Computed values

DFT-r2SCAN predicts that InPd₃Ag₃Sb (space group Imm2, No. 44) (under biaxial strain of +1.2% in the (010) plane) has a maximum first-shell bond length around palladium of 3.397 angstrom and a strain along the (010) plane normal of -1.114 %.